Calculated properties

formula; space group; method; volume [Å³ per atom]
Pd10In7; P-31m; r²SCAN; 17.6
FrBrCl3; P1; r2SCAN+rVV10; 35.3
Zr6TaZn5; Immm; r²SCAN; 18.8
Ge3Cl8; P21/c; rVV10; 24.6